{"compound": "NaRhSe2", "space_group": "P-3m1", "method": "HSE06 hybrid DFT", "theoretical smallest valence-to-conduction band gap at the same k-point [eV]": 1.838}
{"compound": "Zn2TiSi", "space_group": "P4/mmm, no. 123", "system": "-1% equibiaxial strain in (001)", "method": "SOGGA", "lowest zone-centre optic mode frequency (negative when imaginary) [cm-1]": 164.7}
{"compound": "Rh3Ni", "space_group": "Fmmm", "method": "HSEsol", "average DOS within approximately ±0.4 eV of the Fermi level [states/eV per atom]": 0.582, "degree of spin polarisation around EF [%]": -11.33, "largest local spin magnetic moment μ_spin [Bohr magnetons]": 1.316}
{"compound": "tetragonal MgGeAs2(001) covered by tetragonal AlInAs2(001) [zincblende (100)]", "method": "r2SCAN+rVV10 with dielectric-dependent hybrid r2SCAN band edges", "remark": "not checked against measurements", "valence band offset (AlInAs2 relative to MgGeAs2) [eV]": -0.03, "conduction band offset (AlInAs2 relative to MgGeAs2) [eV]": -0.12}